Q: What does r2SCAN meta-GGA give for PdAu3Bi4 in Pmm2?
A: The ρλ along the worst axis is 16.8 ×10⁻¹⁶ Ω m².

Task: estimate the r2SCAN meta-GGA result for YAgSi in P-62m.
Answer: ρλ along the worst axis 144 ×10⁻¹⁶ Ω m²